DFT results

AlAs3Te6 in Cm was studied in HSEsol, where its computed Eg (direct) equals 1.02 eV, its computed band gap with SOC equals 0.60 eV, its D_calc equals 6.06 g/cm3 and its energy relative to the most stable decomposition products equals 5 meV per atom.
Li2WO3(TeO3) in P21/c was studied in BLYP, where its computed Eg (direct) equals 3.63 eV.
Within r2SCAN+rVV10, CsAgPaS3 in Cmcm, #63 is found to have a computed Eg (direct) of 0.81 eV and a computed band gap with SOC of 0.65 eV.
Mg(NO3)2·2H2O in P21/c, #14 was studied in HSE06, where its computed Eg (direct) equals 5.55 eV and its computed band gap with SOC equals 5.55 eV.
C4H14I6N2Pb in P21/c was studied in HSE06, where its computed Eg (direct) equals 2.82 eV, its computed band gap with SOC equals 1.99 eV and its computed min. direct gap (incl. SOC) equals 1.99 eV.
In the lab, Bi2O3 (β, tetragonal, P-421c) shows a band gap of 2.58 eV. Within HSE06, Bi2O3 in Pnma, #62 is found to have a computed Eg (direct) of 2.52 eV.
Within HSE06, MgHgTe2 in C2/c, #15 is found to have a computed Eg (direct) of 2.18 eV, a computed band gap with SOC of 1.81 eV and a computed min. direct gap (incl. SOC) of 2.08 eV.
Within HSE06, BeTh4Zr2Cl12 in P-1, #2 is found to have a computed Eg (direct) of 1.22 eV.
Mo2Si4O7(PO4)4 in P-1, #2 was studied in HSE06, where its computed Eg (direct) equals 3.43 eV.
HXeF in R3m was studied in HSE06, where its computed Eg (direct) equals 5.84 eV and its computed band gap with SOC equals 5.27 eV.
When Cd3P2 (P42/nmc) is measured, the band gap is 0.5 eV. α-Cd3P2 in P42/nmc was studied in HSEsol, where its computed Eg (direct) equals 0.65 eV.
BaSrZn2F8 in I-4 was studied in r²SCAN, where its computed Eg (direct) equals 5.74 eV.